NbCuAl (P4/nmm); HISS; D(E) averaged from about 0.2 eV below to about 0.2 eV above E_F 0.401 states/eV per atom